DFT results

Q: What does PET-OMAD-S (machine-learned potential) give for cubic Ti3Sb?
A: The volume of the unit cell (8 atoms) is 136.7 Å³.

Q: What does r²SCAN give for MgSnPBi (space group I212121)?
A: The unit-cell volume (Z = 4) is 485.2 Å³.

Q: What does PET-MAD-S 1.6 (machine-learned potential) give for Ga2CuAsSe2 (space group I-4m2)?
A: The unit cell volume is 267.0 Å³ and the number of atoms in the cell is 12.

Q: What does vdW-DF-cx give for Sn2Zr (space group Fddd)?
A: The unit cell volume is 535.2 Å³ and the number of atoms in the cell is 24.